Computed values

formula & symmetry & theory & density of states at the Fermi level [per eV per atom] \\
\hline
H1 Mo1 S1 & P2₁/m & r²SCAN+rVV10 & 0.31 \\
Ge4 La2 Nb1 Pt3 & P4̄m2 & DFT-r2SCAN & 0.36 \\
Ag2 Al1 Au4 & Cmmm & DFT-r2SCAN & 0.24 \\
Br4 In1 V1 & C2/m & r²SCAN+U+rVV10 & 0.080 \\